r²SCAN + spin-orbit coupling gives conduction electrons in calcium carbonate (CaCO3) (space group No. 150) a 900 K Seebeck coefficient when doped to 1e+18 carriers per cubic centimeter of -775 μV/K, a 900 K Seebeck coefficient when doped to 1e+19 carriers per cubic centimeter of -577 μV/K, a 900 K Seebeck coefficient when doped to 1e+20 carriers per cubic centimeter of -381 μV/K and a 900 K Seebeck coefficient when doped to 1e+21 carriers per cubic centimeter of -196 μV/K. r²SCAN + spin-orbit coupling predicts that conduction electrons in NaI·2H2O (space group No. 2) has a 900 K Seebeck coefficient when doped to 1e+18 carriers per cubic centimeter of -517 μV/K, a 900 K Seebeck coefficient when doped to 1e+19 carriers per cubic centimeter of -321 μV/K and a 900 K Seebeck coefficient when doped to 1e+20 carriers per cubic centimeter of -143 μV/K. r²SCAN + spin-orbit coupling gives conduction electrons in Zn2Sr2As3 (space group No. 12) (remark: The undoped crystal's own electrons and holes change the coefficient by 10 μV/K or more up to 10¹⁹ per cm³ at 600 K and up to 10²⁰ at 900 K, and the second set's often at heavier doping and lower temperature too. Those values hang on the gap, and on giving electrons and holes the same relaxation time. r2SCAN usually makes a gap too narrow. HSE06 gives these bands a gap of 0.65 eV) a 900 K Seebeck coefficient when doped to 1e+19 carriers per cubic centimeter of -100 μV/K, a 900 K Seebeck coefficient when doped to 1e+20 carriers per cubic centimeter of -184 μV/K and a 900 K Seebeck coefficient when doped to 1e+21 carriers per cubic centimeter of -45 μV/K. r²SCAN + spin-orbit coupling predicts that holes in VMgBiO5 (space group No. 14) has a 900 K Seebeck coefficient when doped to 1e+18 carriers per cubic centimeter of 820 μV/K, a 900 K Seebeck coefficient when doped to 1e+19 carriers per cubic centimeter of 622 μV/K, a 900 K Seebeck coefficient when doped to 1e+20 carriers per cubic centimeter of 423 μV/K and a 900 K Seebeck coefficient when doped to 1e+21 carriers per cubic centimeter of 221 μV/K.